AgTiVO5 [P21/c]; PET-MAD, harmonic, on a structure that the potential relaxed and DFT didn't; ω_upper/ω_lower of the lowest phonon gap (MLIP, 1 if none) 1.03; ZPE (MLIP) 64.1 meV atom⁻¹; S_vib (298 K, MLIP) 185.6 J/(mol K)
CoPd2ZrO6 [#12]; PET-OMat, harmonic, on a structure that the potential relaxed and DFT didn't; ω_upper/ω_lower of the lowest phonon gap (MLIP, 1 if none) 1.03; ZPE (MLIP) 63.0 meV atom⁻¹; S_vib (298 K, MLIP) 196 J/(mol K)
Ca3ZrO5 [#12]; PET-MAD, harmonic, on a structure that the potential relaxed and DFT didn't; ω_upper/ω_lower of the lowest phonon gap (MLIP, 1 if none) 1; ZPE (MLIP) 59.2 meV atom⁻¹; S_vib (298 K, MLIP) 176.4 J/(mol K)
K4GeSe4 [#62]; a learned potential, harmonic, on a structure that the potential relaxed and DFT didn't; ω_upper/ω_lower of the lowest phonon gap (MLIP, 1 if none) 1.14; ZPE (MLIP) 23.2 meV atom⁻¹; S_vib (298 K, MLIP) 379.8 J/(mol K)
Ge2Te [Cmcm]; PET-MAD, harmonic, on a structure that the potential relaxed and DFT didn't; ω_upper/ω_lower of the lowest phonon gap (MLIP, 1 if none) 1; ZPE (MLIP) 28.0 meV atom⁻¹; S_vib (298 K, MLIP) 115.8 J/(mol K)
Sc4MoN4 [#129]; PET-OMat, harmonic, on a structure that the potential relaxed and DFT didn't; ω_upper/ω_lower of the lowest phonon gap (MLIP, 1 if none) 1; ZPE (MLIP) 63.9 meV atom⁻¹; S_vib (298 K, MLIP) 157.5 J/(mol K)
ErZrSbO5 [#60]; PET-OMat, harmonic, on a structure that the potential relaxed and DFT didn't; ω_upper/ω_lower of the lowest phonon gap (MLIP, 1 if none) 1; ZPE (MLIP) 59.0 meV atom⁻¹; S_vib (298 K, MLIP) 182.4 J/(mol K)
TiNbSn2 [#6]; PET-MAD, harmonic, on a structure that the potential relaxed and DFT didn't; ω_upper/ω_lower of the lowest phonon gap (MLIP, 1 if none) 1; ZPE (MLIP) 28.2 meV atom⁻¹; S_vib (298 K, MLIP) 142.4 J/(mol K)
ScSi3N5 [#11]; PET-MAD, harmonic, on a structure that the potential relaxed and DFT didn't; ω_upper/ω_lower of the lowest phonon gap (MLIP, 1 if none) 1.02; ZPE (MLIP) 103.1 meV atom⁻¹; S_vib (298 K, MLIP) 94.5 J/(mol K)
SrNbVO6 [#14]; PET-MAD, harmonic, on a structure that the potential relaxed and DFT didn't; ω_upper/ω_lower of the lowest phonon gap (MLIP, 1 if none) 1.17; ZPE (MLIP) 67.1 meV atom⁻¹; S_vib (298 K, MLIP) 190.8 J/(mol K)
BaCoInO4 [#4]; PET-OMat, harmonic, on a structure that the potential relaxed and DFT didn't; ω_upper/ω_lower of the lowest phonon gap (MLIP, 1 if none) 1.09; ZPE (MLIP) 48.4 meV atom⁻¹; S_vib (298 K, MLIP) 182.0 J/(mol K)
Ni2Be5Ge [R-3m]; a learned potential, harmonic, on a structure that the potential relaxed and DFT didn't; ω_upper/ω_lower of the lowest phonon gap (MLIP, 1 if none) 1.07; ZPE (MLIP) 60.6 meV atom⁻¹; S_vib (298 K, MLIP) 165.6 J/(mol K)
In2TaO5 [#2]; PET-MAD, harmonic, on a structure that the potential relaxed and DFT didn't; ω_upper/ω_lower of the lowest phonon gap (MLIP, 1 if none) 1; ZPE (MLIP) 62.8 meV atom⁻¹; S_vib (298 K, MLIP) 172.0 J/(mol K)
CuSc2O3(TeO3) [P21/c]; PET-OMat, harmonic, on a structure that the potential relaxed and DFT didn't; ω_upper/ω_lower of the lowest phonon gap (MLIP, 1 if none) 1; ZPE (MLIP) 60.0 meV atom⁻¹; S_vib (298 K, MLIP) 210 J/(mol K)
TiCu5 [#189], element: Ti; a learned potential, harmonic, on a structure that the potential relaxed and DFT didn't; ω_upper/ω_lower of the lowest phonon gap (MLIP, 1 if none) 1.08; ZPE (MLIP) 32.0 meV atom⁻¹; S_vib (298 K, MLIP) 191.4 J/(mol K); titanium phonon band centre from a machine-learned interatomic potential 226 1/cm; one-dimensional root-mean-square displacement of titanium at 298 K (MLIP) 0.076 Å
Zr2TiN4 [#12]; PET-MAD, harmonic, on a structure that the potential relaxed and DFT didn't; ω_upper/ω_lower of the lowest phonon gap (MLIP, 1 if none) 1; ZPE (MLIP) 71.9 meV atom⁻¹; S_vib (298 K, MLIP) 119.7 J/(mol K)